Computed values

Within r2SCAN+rVV10, Ba2ScZrS6 (space group P2_1/c) is found to have a nearest neighbours (Sc–S) of 2.52 Å, a nearest neighbours (Zr–S) of 2.52 Å and a nearest neighbours (Ba–S) of 3.22 Å.
Within r²SCAN, Zr5Rh3 (space group P63/mcm) is found to have a field gradient Vzz (Rh) of -3.18 ×10²¹ V/m² and a field gradient's asymmetry (Rh) of 0.22.
Within r2SCAN+U, Na3Ca2PuO6 (space group C2/m) is found to have an energy above hull of 0.0 meV/atom and a density of 4.95 g/cm³.
CaIn (space group Pm-3m) was studied in r²SCAN, where its electron phonon coupling lambda equals 0.56, its three lowest branches share of lambda equals 86 %, its superconducting temperature equals 0.74 K, its superconducting temperature anisotropic equals 0.77 K, its superconducting temperature by McMillan's formula equals 0.88 K and its superconducting temperature by Allen and Dynes formula equals 0.90 K.
Within HSE, a S vacancy defect (Vac_S) in SbS2 (space group C2/m) (crystallographic site 4i, (x, y, z) = (0.42, 0, 0.45)) is found to have a transition level above valence band (0/-2) of 1.23 eV and a transition level below conduction band (0/-2) of 0.49 eV.
Within r²SCAN, amorphous Zr0.7Sr0.3O1.7 on 4H-SiC (remark: a learned potential made the glass) is found to have an insulator density of 4.948 g/cm³ and an insulator's optical permittivity of 3.960.
Sc4Te3 (space group R-3m) was studied in r2SCAN+rVV10, where its lowest optical phonon at the zone centre (negative if imaginary) equals 65.27 cm⁻¹.
Ba2AuIn4Ga3 (space group P-4m2) was studied in r²SCAN, where its states at the Fermi level per eV per atom of its element (Ba 5d) equals 0.37, its states at the Fermi level per eV per atom of its element (Au 5d) equals 0.098, its states at the Fermi level per eV per atom of its element (In 5s) equals 0.055, its states at the Fermi level per eV per atom of its element (In 5p) equals 0.31, its states at the Fermi level per eV per atom of its element (Ga 4s) equals 0.041 and its states at the Fermi level per eV per atom of its element (Ga 4p) equals 0.29.
Within r²SCAN, Ag2Cr2GeS6 (space group C2/m) is found to have a distance to the next valence band of its spin of 0.11 eV.
Within r²SCAN, LiHoW2O8 (space group P2/c) (remark: without LO-TO splitting) is found to have a top optical phonon of 923 cm-1.
K3UV2Se6 (space group C2/m) was studied in r2SCAN+rVV10, where its field gradient Vzz (V) equals -0.52 ×10²¹ V/m², its field gradient's asymmetry (V) equals 0.11, its quadrupole coupling size (V) equals 0.649 MHz and its highest NQR line (V) equals 0.139 MHz.
Mg3In4Ga (space group I4/mmm) was studied in r²SCAN (remark: metallic, and in good metals electrons carry most of the heat), where its bulk over shear modulus equals 3.73, its longitudinal sound speed equals 3.39 km/s, its transverse sound speed equals 1.51 km/s, its mean sound speed equals 1.70 km/s, its Debye temperature equals 179 K and its minimum lattice thermal conductivity equals 0.45 W/(m K).